Calculated properties

According to r²SCAN and r²SCAN+rVV10, BaCuPS₄ in I-4, no. 82 has a highest infrared-active longitudinal optical mode frequency of 541 1/cm.
At the r²SCAN and r²SCAN+rVV10 level, MgSb in Pbca, no. 61 shows a highest infrared-active longitudinal optical mode frequency of 286 1/cm.
At the r²SCAN+U and HSE06 level, InGaCr₂O₆ in R3, no. 146 shows a highest infrared-active longitudinal optical mode frequency of 711 1/cm.
According to DFT-r2SCAN, Sr2TiSnO6 in C2/m has a highest infrared-active longitudinal optical mode frequency of 762 1/cm.
At the DFT-r2SCAN level, Cs(NH₃)NH₂ in Pnma, no. 62 shows a highest infrared-active longitudinal optical mode frequency of 3510 1/cm.
According to r²SCAN and r²SCAN+rVV10, Nb₂PS₁₀ in P2₁2₁2, no. 18 has a highest infrared-active longitudinal optical mode frequency of 624 1/cm.
At the DFT-r2SCAN level, Bi₂Cu₂O₂TeSe in P4mm, no. 99 shows a highest infrared-active longitudinal optical mode frequency of 473 1/cm.
At the r²SCAN+U and HSE06 level, MnTiO₄ in P2₁/c, no. 14 shows a highest infrared-active longitudinal optical mode frequency of 809 1/cm.
At the DFT-r2SCAN level, Rb₂NaRhF₆ in Fm-3m, no. 225 shows a highest infrared-active longitudinal optical mode frequency of 566 1/cm.
According to r²SCAN and r²SCAN+rVV10, ZrSeS in P3m1, no. 156 has a highest infrared-active longitudinal optical mode frequency of 326 1/cm.
According to r²SCAN and r²SCAN+rVV10, ZnGeF₄ in P-1, no. 2 has a highest infrared-active longitudinal optical mode frequency of 604 1/cm.
At the r²SCAN and r²SCAN+rVV10 level, CdCl2-type cadmium(II) bromide shows a highest infrared-active longitudinal optical mode frequency of 183 1/cm.
At the r²SCAN and r²SCAN+rVV10 level, indium(II) iodide in Pnna, no. 52 shows a highest infrared-active longitudinal optical mode frequency of 198 1/cm.
According to DFT-r2SCAN, MgGeP2 in P-4m2 has a highest infrared-active longitudinal optical mode frequency of 438 1/cm.
At the DFT-r2SCAN level, wurtzite gallium(III) nitride in P6₃mc, no. 186 shows a highest infrared-active longitudinal optical mode frequency of 739 1/cm. In the lab, GaN (P63mc) shows a zone-centre LO phonon of 92 meV.
At the r²SCAN and r²SCAN+rVV10 level, NaCl-type potassium iodide shows a highest infrared-active longitudinal optical mode frequency of 143 1/cm. When it is measured, the zone-centre LO phonon is 139 cm⁻¹ (rock-salt, single crystal, from assignment of second-order Raman spectra).